DFT results

band alignment in G0W0 (on r2SCAN's bands) gives a (100)-oriented surface of monoclinic Sc2GeO5 (C2/c) (remark: about 0.9 eV more on a face of like energy) a G0W0 ionization potential of the most stable surface of 8.24 eV.

band alignment in G0W0 (on r2SCAN's bands) gives a (0001)-oriented surface of rhombohedral La4Ti3O12 (R-3) a G0W0 ionization potential of the most stable surface of 6.35 eV.

band alignment in G0W0 (on r2SCAN's bands) predicts that a (0001)-oriented surface of hexagonal Ba5Nb3O12F (P63/m) has a G0W0 ionization potential of the most stable surface of 7.27 eV and a G0W0 electron affinity of the most stable surface of 0.51 eV.

band alignment in G0W0 (on r2SCAN's bands) gives a (111)-oriented surface of orthorhombic LuInO3 (Ibca) a G0W0 ionization potential of the most stable surface of 7.76 eV and a surface electron affinity χ at the G_0W_0 level of 3.68 eV.